{"formula": "W2MoSeS3Te2", "sg": "Cm", "xc": "HSE06+D3", "mean interatomic distance between sulfur and its 3 nearest neighbouring atoms [Å]": 2.399, "mean interatomic distance between selenium and its 3 nearest neighbouring atoms [Å]": 2.515}